Simulation summary

DFT-r2SCAN gives Ba5Au4In in P4/mmm an energy above hull of 36 meV/atom, a cohesive energy of 3.34 eV/atom, a states at Fermi level of 0.79 per eV per atom, an unenhanced Sommerfeld coefficient of 18.6 mJ/(mol K²), a density of 7.99 g/cm³ and a formation energy with spin-orbit coupling of -0.698 eV/atom.

DFT-r2SCAN predicts that Ba2SrIn2 in P4/mbm has an energy above hull of 60 meV/atom, a cohesive energy of 2.57 eV/atom, a states at Fermi level of 0.87 per eV per atom, an unenhanced Sommerfeld coefficient of 10.20 mJ/(mol K²) and a density of 4.51 g/cm³.

Experimentally, unstrained V2AlC (MAX phase, P63/mmc) has a Sommerfeld coefficient of 9.08 mJ/(mol K²) (low-temperature heat capacity). PBEsol+DMFT gives 211 MAX phase V2AlC (+4.5% [1-100] uniaxial strain) an electronic heat capacity coefficient γ of 7.056 mJ/(mol K²).

As measured, unstrained V (bcc, Im-3m) has a Sommerfeld coefficient of 9.2 mJ/(mol K²) (specific heat). PBEsol+DMFT gives bcc V (-1.5% [111] uniaxial strain) an electronic heat capacity coefficient γ of 5.592 mJ/(mol K²).